crystal & symmetry & system & functional & remark & result & experiment \\
\hline
MoSe2/SnS2 vdW heterojunction & - & - & r2SCAN+rVV10 with HSE06 band edges & this method failed a lab check: barrier for holes & barrier height for holes going from SnS2 to MoSe2 -1.725 eV & - \\
trigonal Cs2PdC2 & P-3m1, trigonal & - & HSE06 hybrid DFT & - & theoretical bandgap energy 2.6 eV & - \\
monoclinic C6H4CsNO3 & P21/c, monoclinic & substitutional F impurity at the O site, site 4e at 0.14 0.49 0.16 & r2SCAN+rVV10 with HSE06 band edges & further charges may be stable & zero-phonon line for hole capture in charge state 0 1.92 eV; lattice relaxation energy for hole capture by the 0 charge state 0.60 eV; average phonon energy for hole capture in charge state 0 155 meV; crossing-point barrier for nonradiative multiphonon hole capture by the center in charge state 0 0.73 eV; PL band maximum ħω_max for radiative capture of a VBM hole in charge state 0 1.32 eV & - \\
10H-ZnS & P63mc, hexagonal & - & HSE06 hybrid DFT & - & theoretical bandgap energy 3.4 eV & ZnS (β, F-43m): band gap = 3.6 eV (0 K) \\
monoclinic Cu2CdSiSe2S2 & C2, monoclinic & - & r2SCAN meta-GGA & - & cv at 298 K 0.371 J/g·K & - \\
cubic Ba2GaSn6 & Fm-3m, cubic & substitutional Al impurity at the Ga site, 1 in 4 & HSE12 & - & D(E) averaged from about 0.4 eV below to about 0.4 eV above EF 0.419 states/eV per atom & - \\
tetragonal RuO2 & P42/mnm, tetragonal & +1% biaxial strain in the (110) plane & r2SCAN meta-GGA & - & strain along the (110) plane normal -0.484 % & - \\
sulfospurrite (Ca5Si2O8(SO4)) & - & - & r2SCAN meta-GGA & - & static εr 9 & - \\
SrMnIrO6 & P312 & - & r2SCAN+U and HSE06 & signs depend on the cell's orientation & piezoelectric coefficient d14 -4.3 pC/N; piezoelectric coefficient d22 0.1 pC/N & - \\
SiBr3 & C2/m & - & r2SCAN+rVV10 & - & ΔEf -0.8 eV atom⁻¹ & - \\
Ca2HgO2Cl2 & C2/m & - & r2SCAN meta-GGA & - & E_hull 0.0 meV atom⁻¹; atomisation energy per atom 4.15 eV atom⁻¹; volumetric mass density 4.39 g cm⁻³; formation enthalpy with spin-orbit coupling -2.308 eV atom⁻¹ & - \\
monoclinic SnSi7 & Pm, monoclinic & - & GGA-PBEsol & - & cell volume per atom 22 Å³/atom & - \\
orthorhombic Ba3Sn11 & Immm, orthorhombic & - & r2SCAN meta-GGA & - & ρλ along the worst axis 35.3 ×10⁻¹⁶ Ω m² & - \\
Ag3NiAl4 & P4/mmm & - & GGA-PBEsol & - & lowest ω_opt(Γ) (< 0 if imaginary) 44.89 cm-1 & - \\
tetragonal K4Re2OCl10 & I4/mmm, tetragonal & - & r2SCAN+rVV10 and HSE06 & - & strongest infrared line wavenumber 303 cm-1; highest infrared intensity among the vibrational modes 633 km/mol; total infrared intensity 1857 km/mol; maximum polar-mode LO frequency ωLO 874 cm-1 & - \\
AsF & Cmce & - & r2SCAN+rVV10 & - & magnetization M 0.0 μB per atom & - \\
rhombohedral H6S2IBr & R3m, rhombohedral & - & RPA@r2SCAN & - & ΔEf -0.2 eV atom⁻¹ & - \\
monoclinic K6AgBr5 & C2/m, monoclinic & - & r2SCAN+rVV10 & - & E_hull 59 meV atom⁻¹; atomisation energy per atom 2.93 eV atom⁻¹; volumetric mass density 2.87 g cm⁻³ & - \\
rhombohedral Pr3Mn2Sb3O14 & R-3m, rhombohedral & - & r2SCAN+U & - & effective DOS Nv (T = 300 K) 8.1e+20 cm^-3; VB1–VB2 splitting in the spin channel of the VBM 0.00 eV; energy distance to the opposite-spin VBM 0.63 eV & - \\
In2AlPSb2 & Cm & at 4 GPa & GGA-PBEsol & without LO-TO splitting & maximum zone-center phonon frequency (no LO-TO splitting) 441 cm-1 & - \\
(1 0 0)-oriented cubic HfVF6 surface & Fm-3m, cubic & - & r2SCAN meta-GGA & - & surface IP 4.7 eV & - \\
SrV(BO3)2 & P-1 & - & r2SCAN+U & - & ΔEf -2.8 eV atom⁻¹ & - \\
Y2Zr4In3N3 & C2/c & - & r2SCAN meta-GGA & - & theoretical bandgap energy 0.0 eV & - \\
monoclinic Y(CH3ON)2(HCO2)3 & C2, monoclinic & - & r2SCAN meta-GGA & - & shear modulus G 15.5 GPa; E-modulus 41.0 GPa; transverse contraction ratio 0.32; volumetric mass density 2.11 g cm⁻³; bulk modulus B 36.8 GPa; elastic anisotropy index Aᵁ 0.69 & - \\